Calculated properties

At the r²SCAN level, Nb5 Ti1 [C2/m, no. 12] shows a Re ε$_{r}$ at 633 nm wavelength of -4.7 and an imaginary part of the relative permittivity at 633 nm of 15. At the r2SCAN+U level, NaLiUCl6 [P-31c] shows a local magnetic moment on U of 1.89 μ_B. According to r²SCAN, Au11 In9 [C2/m, no. 12] has a density of states at the Fermi level of 0.27 per eV per atom. At the G0W0 with spin-orbit coupling level, As1 S4 Sc1 [P$\bar{1}$, no. 2] shows a computed VBM–CBM gap of 3.11 eV. At the r²SCAN level, F1 O1 Y1 [Pnma, no. 62] shows a K/μ of 2.12, a longitudinal wave velocity of 6.49 km/s, a transverse acoustic velocity of 3.49 km/s, an average speed of sound of 3.89 km/s, a Debye temperature θ$_{D}$ of 484 K and a minimum lattice thermal conductivity κ$_{min}$ of 1.3 W/m-K. At the HSE06 + spin-orbit coupling level, ZnS0.6875Te0.3125/ZnSe on ZnSe(001) shows a computed band gap E$_{g}$ of ZnSe of 2.32 eV. According to r²SCAN, Ba1 Os2 P2 [I4/mmm, no. 139] has an average Ba Bader charge of 1.35 e, an average Os Bader charge of -0.21 e and an average P Bader charge of -0.46 e. According to r2SCAN and r2SCAN+rVV10, Al1 Se3 Si1 [P$\bar{3}$1m, no. 162] has a high-frequency dielectric constant ε$_{∞}$ of 6.91, a phonon contribution to the static permittivity of 4.03, a refr. index of 2.63, a birefringence of 0.641, a sub-gap reflectivity R of 0.202 and an electronic part of the polarisability (α$_{el}$) of 18.1 Å³ per formula unit. At the r²SCAN level, the a-HfO$_{2}$–Mg$_{3}$Nb interface (remark: a learned potential made the glass) shows a work function of the separated electrode of 3.40 eV. At the r2SCAN+rVV10 level, Ag5Os2Cl12 [P-1] shows an average Bader volume per Ag atom of 20.2 Å³, an average Bader volume per Os atom of 16.0 Å³ and an average Bader volume per Cl atom of 26.5 Å³. According to r2SCAN+U+rVV10, Cl1 Fe1 O5 Te2 [P2$_{1}$/c, no. 14] has a nearest-neighbour Te–O distance of 1.85 angstrom, a nearest-neighbour Fe–O distance of 1.91 angstrom and a nearest-neighbour Te–Cl distance of 2.40 angstrom. At the HSE06 level, Cd2PbS2Te [I-4m2] (on the lattice of Cd2HgS2Te) shows a minimum optical phonon frequency ω$_{min}$ at the Γ point (imaginary modes negative) of -36.26 cm-1. According to r2SCAN+rVV10, Bi1 In1 La1 Sn1 [Pmmm, no. 47] has a La 5d contribution to N(E$_{F}$) in states per eV per La atom of 0.40, a La 4f contribution to N(E$_{F}$) in states per eV per La atom of 0.16, an In 5s contribution to N(E$_{F}$) in states per eV per In atom of 0.086, an In 5p contribution to N(E$_{F}$) in states per eV per In atom of 0.24, a Sn 5s contribution to N(E$_{F}$) in states per eV per Sn atom of 0.049 and a Sn 5p contribution to N(E$_{F}$) in states per eV per Sn atom of 0.47. According to r2SCAN+rVV10, amorphous Si57Ge20Y13B10 oxide (remark: a learned potential made the glass) has a mass density of 3.010 g/cc, a modulus of elasticity in tension of 67.687 GPa, a ⟨CN_cation⟩ of 4.243, a bond length (mean) of 1.767 angstrom and a formation energy E$_{f}$ of -2.770 eV/atom. At the r2SCAN+rVV10 level, Mg$_{4}$Ta$_{2}$O$_{9}$(0001)/GeSe(100) shows a work per unit area to separate the interface into two free surfaces of 0.564 J/m², a shortest interatomic distance across the interface of 2.74 angstrom and an interfacial dipole of -0.201 eV. At the r²SCAN level, Au2 Rh1 Sc8 [C2/m, no. 12] shows an average Bader volume per Sc atom of 13.9 Å³, an average Bader volume per Rh atom of 42.2 Å³ and an average Bader volume per Au atom of 39.8 Å³.